First-principles data

According to r2SCAN, Sc5Ru4Pd [P4/mmm] has a phonon energy at 50% accumulation of the 77 K electrical resistivity of 16 meV.
According to r2SCAN, Ti₇SiN₈ [Fm-3m, #225] has a phonon energy at 50% accumulation of the 77 K electrical resistivity of 22 meV.
At the r2SCAN level, Zr₆O [P-31m, #162] shows a phonon energy at 50% accumulation of the 77 K electrical resistivity of 14 meV.
According to r2SCAN, MgPd₇As₂ [I4/mmm, #139] has a phonon energy at 50% accumulation of the 77 K electrical resistivity of 11 meV.
According to PBEsol with spin–orbit coupling, BaZnIn₂Sn [I4mm, #107] has a phonon energy at 50% accumulation of the 77 K electrical resistivity of 7.4 meV.
At the r2SCAN level, BaIrAl₂ [Cmcm, #63] shows a phonon energy at 50% accumulation of the 77 K electrical resistivity of 9.9 meV.
At the r2SCAN level, GeSbTe₃ [R3m, #160] shows a phonon energy at 50% accumulation of the 77 K electrical resistivity of 6.8 meV.
According to r2SCAN, Ta4NbW [P4/mmm] has a phonon energy at 50% accumulation of the 77 K electrical resistivity of 14 meV.
At the PBEsol with spin–orbit coupling level, YScPt2Ga2 [P-3m1] shows a phonon energy at 50% accumulation of the 77 K electrical resistivity of 5.4 meV.
At the r2SCAN level, MoCo2B4 [Immm] shows a phonon energy at 50% accumulation of the 77 K electrical resistivity of 24 meV.
At the PBEsol with spin–orbit coupling level, Ta₅As₄ [I4/m, #87] shows a phonon energy at 50% accumulation of the 77 K electrical resistivity of 15 meV.
According to PBEsol with spin–orbit coupling, Ta8Rh [I4/mmm] has a phonon energy at 50% accumulation of the 77 K electrical resistivity of 14 meV.